Calculated properties

Formula, Symmetry, Functional, Result
SrMg2Sb2, P-3m1, vdW-DF2, volume of the conventional unit cell 162.0 Å³; number of formula units Z 1
K2PtAs2, Cmcm, r2SCAN+rVV10, volume of the conventional unit cell 532.6 Å³; number of formula units Z 4
HoPt3, "Pm-3m, cubic", r2SCAN+D4, volume of the conventional unit cell (Z = 1) 67.12 Å³
AlP, P-6m2, DFT-PBEsol, volume of the conventional unit cell (Z = 1) 32.87 Å³
TiTaCu, "P4/nmm, tetragonal", DFT-r2SCAN, volume of the conventional unit cell 92.82 Å³; number of atoms in the cell 6
Nb2WSi3C6, P3m1, PET-OMAD-S (machine-learned potential), volume of the conventional unit cell 143.1 Å³; number of formula units Z 1; volume per atom 11.92 Å³
CuAgMgSiSe2Te2, "C2, monoclinic", DFT-HSE06, volume of the conventional unit cell (Z = 2) 423.6 Å³
Sr2NiTaO6, Fm-3m, CHGNet 0.3.0 (machine-learned potential), volume of the conventional unit cell 510.4 Å³; number of formula units Z 4
CdTe, "I4/mmm, tetragonal", PET-MAD-S 1.6 (machine-learned potential), volume of the conventional unit cell (4 atoms) 112.9 Å³
Mn2Pt3Ni3, Pmmm, PET-OMat-S (machine-learned potential), volume of the conventional unit cell (8 atoms) 105.8 Å³
W3VSe4Te4, "Pmm2, orthorhombic", rVV10, volume of the conventional unit cell (12 atoms) 288.2 Å³
TaRuCoAl, "P4mm, tetragonal", PET-OMat-S (machine-learned potential), volume of the conventional unit cell (4 atoms) 56.31 Å³